Calculated properties

When SnWO4 (P2/c) is calculated with r²SCAN, the hole mass (at 18° from [101]) is 0.51 m_e, the hole mass (along b) is 0.66 m_e and the hole mass (at 18° from [10−1]) is 3.7 m_e.

When Cu$_{10}$Al$_{7}$ (C2/m) is calculated with r²SCAN, the nearest neighbours (Cu–Al) is 2.40 Å and the nearest neighbours (Cu–Cu) is 2.42 Å.

We ran rev-vdW-DF2 on WSnS$_{2}$Se$_{2}$ (R3m) and found that its density of states within about 0.2 eV of the Fermi level is 0.221 states/eV per atom.

We ran r2SCAN+rVV10 on RbKBeBr$_{4}$ (P2$_{1}$/m) and found that its volume is 30.5 Å³ per atom.

When In$_{7}$Te$_{10}$ (R32) is calculated with r2SCAN and r2SCAN+rVV10, the refractive indices for light polarised (across c) is 2.865 and the refractive indices for light polarised (along c) is 2.976.

We ran r2SCAN+rVV10 on Ca$_{4}$S$_{3}$Cl$_{2}$ (C2/m) and found that its electron mass (along b) is 0.35 m_e, its electron mass (at 9° from a) is 0.58 m_e and its electron mass (at 9° from the normal to the ab plane) is 3.9 m_e.

When CaCu$_{2}$TiO$_{4}$ (P2/c) (start: r²SCAN) is calculated with G0W0@r2SCAN, the least direct gap by G0W0 from r2SCAN is 2.61 eV.

When VPdPt$_{2}$ (P4/mmm) is calculated with r²SCAN, the volume is 14.7 Å³ per atom.

When Ca2PtGaO6 (P21/c) (at 300 K) is calculated with r²SCAN, the frequency below which heat is carried in 100 nm grains (50%) is 88 cm-1 and the frequency below which heat is carried in 100 nm grains (90%) is 203 cm-1.

We ran HSE on RbLiMoO$_{4}$ (P31c) (+1% biaxial strain in (0001), no Poisson relaxation) and found that its calculated smallest direct gap is 6.259 eV, its energy relative to the unstrained cell is 0.276 meV/atom and its mean in-plane stress, positive in tension is 0.487 GPa.

We ran r²SCAN on Ta$_{7}$Ir$_{6}$B$_{8}$ (P6/m) and found that its reflectance (450 nm) is 51 %, its reflectance (550 nm) is 56 %, its reflectance (633 nm) is 61 % and its reflectance (650 nm) is 61 %.

When BiScO4 (Cmmm) is calculated with r²SCAN, the volume is 12.9 Å³ per atom.

We ran r²SCAN on Sr$_{2}$Zn$_{3}$Sn (Fmmm) and found that its electrons per atom (filled shells, Zn 3d) is 10, its band centre from the Fermi level (filled shells, Zn 3d) is -7.32 eV, its electrons per atom (filled shells, Sn 5s) is 1.7, its band centre from the Fermi level (filled shells, Sn 5s) is -7.23 eV, its electrons per atom (filled shells, Sn 5p) is 4.2 and its band centre from the Fermi level (filled shells, Sn 5p) is -1.87 eV.

When BaLa$_{2}$Ni (R3m) is calculated with r²SCAN, the reflectance (450 nm) is 48 %, the reflectance (550 nm) is 53 %, the reflectance (633 nm) is 57 % and the reflectance (650 nm) is 57 %.

When ThSn$_{2}$ (Cmcm) is calculated with r²SCAN, the reflectance (450 nm) is 49 %, the reflectance (550 nm) is 52 %, the reflectance (633 nm) is 55 % and the reflectance (650 nm) is 55 %.

We ran r²SCAN on Y$_{3}$O$_{3}$Se (R$\bar{3}$) (T/K = 300) and found that its frequency below which heat is carried (50%) is 70 cm-1 and its frequency below which heat is carried (90%) is 134 cm-1.